LaYZr2O7 in Imma, electrons; HSE06 + SOC; thermopower at 600 K for a doping level of 1e+18 cm⁻³ -551 μV/K; thermopower at 600 K for a doping level of 1e+19 cm⁻³ -354 μV/K; thermopower at 600 K for a doping level of 1e+20 cm⁻³ -171 μV/K; thermopower at 600 K for a doping level of 1e+21 cm⁻³ -46 μV/K
V3W3Mo2 in Immm; r2SCAN; average net Bader charge per V atom 0.75 e; average net Bader charge per W atom -0.65 e; average net Bader charge per Mo atom -0.15 e